DFT results

## LiGaSe2 (Pna21)
r²SCAN results
cell volume V: 375.2 Å³
number of formula units Z: 4
volume per atom: 23.45 Å³

## trigonal Ca2SF2 (P-3m1)
LDA results
cell volume V: 80.78 Å³
number of atoms in the cell: 5

## hexagonal Zr2Tm (P6/mmm)
r²SCAN results
cell volume V: 74.61 Å³
number of formula units Z: 1

## cubic TaLi3Te4 (Pm-3m)
PET-OMat-S (machine-learned potential) results
cell volume V (Z = 1): 211.3 Å³

## Cd3HgS2Se2 (R3m)
Stillinger-Weber (force field) results
cell volume V (hexagonal axes, 24 atoms): 631.0 Å³

## monoclinic Sn2Se2S (Pm)
r2SCAN+rVV10 results
cell volume V: 250.7 Å³
number of atoms in the cell: 10

## Sn3ZrO (Pm-3m)
r2SCAN+rVV10 results
cell volume V: 100.2 Å³
number of formula units Z: 1
volume per atom: 20.05 Å³

## orthorhombic NiTa (Cmcm)
LDA results
cell volume V (Z = 4): 110.3 Å³

## tetragonal MnCoFe2 (P4/mmm)
GGA-PBEsol results
cell volume V (4 atoms): 43.30 Å³

## rhombohedral SrBa2K6Te6 (R-3)
r2SCAN+rVV10 results
cell volume V (hexagonal axes, Z = 3): 1889 Å³
volume per atom: 41.98 Å³

## tetragonal CuY2O4 (I4/mmm)
GGA-PBEsol results
cell volume V (Z = 2): 169.1 Å³

## orthorhombic CoLaH5 (Immm)
PET-OMat-S (machine-learned potential) results
cell volume V: 123.6 Å³
number of atoms in the cell: 14

## Sr4ZrTi3O12 (Pmmm)
r2SCANh results
cell volume V: 248.2 Å³
number of atoms in the cell: 20

## CrMoN2 (P-3m1)
MACE-MPA-0 (machine-learned potential) results
cell volume V: 37.04 Å³
number of atoms in the cell: 4

## SmAgSb2 (P4/nmm)
r²SCAN results
cell volume V: 202.6 Å³
number of atoms in the cell: 8

## orthorhombic FeBeF4 (Cmcm)
r2SCAN+U results
cell volume V: 276.2 Å³
number of formula units Z: 4